Simulation summary

Crystal & Symmetry & System & Functional & Remark & Result \\
\hline
cubic Ba$_4$Sb$_6$O$_{19}$ & I23, No. 197 & Si$_{\mathrm{Sb}}$ & r²SCAN with HSE06 band edges & further charges may be stable & trap level E$_t$ − E$_v$ (0/-) 1.37 eV; trap depth E$_c$ − E$_t$ (0/-) 1.40 eV \\
fergusonite NbLaO$_4$ & - & Vac$_{\mathrm{Nb}}$ & hybrid DFT (HSE06) & - & trap level E$_t$ − E$_v$ (3+/2+) 0.03 eV; trap depth E$_c$ − E$_t$ (3+/2+) 5.34 eV; trap level E$_t$ − E$_v$ (0/-) 2.22 eV; trap depth E$_c$ − E$_t$ (0/-) 3.15 eV; trap level E$_t$ − E$_v$ (-/5-) 2.51 eV; trap depth E$_c$ − E$_t$ (-/5-) 2.86 eV \\
AlV3O9 & C2/c & interstitial H & hybrid DFT (HSE06) & - & trap level E$_t$ − E$_v$ (+/0) 2.48 eV; trap depth E$_c$ − E$_t$ (+/0) 1.41 eV \\
delafossite ScCuO$_2$ & R-3m, No. 166 & O$_{\mathrm{i}}$ & r²SCAN with HSE06 band edges & - & trap level E$_t$ − E$_v$ (+/0) 0.65 eV; trap depth E$_c$ − E$_t$ (+/0) 2.94 eV; trap level E$_t$ − E$_v$ (0/-) 1.75 eV; trap depth E$_c$ − E$_t$ (0/-) 1.84 eV; trap level E$_t$ − E$_v$ (-/2-) 2.30 eV; trap depth E$_c$ − E$_t$ (-/2-) 1.30 eV \\
rhombohedral GaCdPS & R3m, No. 160 & Si$_{\mathrm{Ga}}$ & hybrid DFT (HSE06) & - & trap level E$_t$ − E$_v$ (+/0) 2.11 eV; trap depth E$_c$ − E$_t$ (+/0) 0.02 eV \\
cubic barium titanium tin oxide (Ba$_2$TiSnO$_6$) & Fm-3m, No. 225 & Fe$_{\mathrm{Sn}}$ & hybrid DFT (HSE06) & further charges may be stable & trap level E$_t$ − E$_v$ (3+/2+) 0.52 eV; trap depth E$_c$ − E$_t$ (3+/2+) 3.96 eV; trap level E$_t$ − E$_v$ (2+/+) 0.64 eV; trap depth E$_c$ − E$_t$ (2+/+) 3.84 eV; trap level E$_t$ − E$_v$ (+/0) 0.75 eV; trap depth E$_c$ − E$_t$ (+/0) 3.74 eV \\
monoclinic mercury zinc telluride (Hg$_2$ZnTe$_3$) & Cc, No. 9 & F$_{\mathrm{Te}}$, Wyckoff site 4a, x = 0.12, y = 0.43, z = 0.36 & hybrid DFT (HSE06) & - & trap level E$_t$ − E$_v$ (+/0) 0.66 eV; trap depth E$_c$ − E$_t$ (+/0) 0.00 eV \\
AgMg2InSe4 & Cm & Mg on In's site & r²SCAN+rVV10 with HSE06 band edges & further charges may be stable & trap level E$_t$ − E$_v$ (0/-) 0.43 eV; trap depth E$_c$ − E$_t$ (0/-) 0.72 eV \\
trigonal scandium indium oxide (Sc$_2$In$_4$O$_9$) & P-3c1, No. 165 & Vac$_{\mathrm{In}}$, crystallographic site 4d, x/a = 1/3, y/b = 2/3, z/c = 0.02 & hybrid DFT (HSE06) & further charges may be stable & trap level E$_t$ − E$_v$ (3+/2+) 0.82 eV; trap depth E$_c$ − E$_t$ (3+/2+) 3.19 eV; trap level E$_t$ − E$_v$ (2+/+) 1.24 eV; trap depth E$_c$ − E$_t$ (2+/+) 2.77 eV; trap level E$_t$ − E$_v$ (+/0) 1.34 eV; trap depth E$_c$ − E$_t$ (+/0) 2.67 eV \\
Ga2SiS & I-42d & Si on Ga's site & hybrid DFT (HSE06) & - & trap level E$_t$ − E$_v$ (+/-) 1.66 eV; trap depth E$_c$ − E$_t$ (+/-) 0.46 eV \\
tetragonal Be$_2$TeS & I-42d, No. 122 & Al$_{\mathrm{Be}}$ & hybrid DFT (HSE06) & further charges may be stable & trap level E$_t$ − E$_v$ (+/-) 2.83 eV; trap depth E$_c$ − E$_t$ (+/-) 0.16 eV \\
tetragonal Ca$_2$GeSiN$_4$ & I-4, No. 82 & Vac$_{\mathrm{Ca}}$, 2c site (0, 0.5, 0.25) & DD-RSH-CAM & - & trap level E$_t$ − E$_v$ (-/2-) 1.33 eV; trap depth E$_c$ − E$_t$ (-/2-) 4.23 eV \\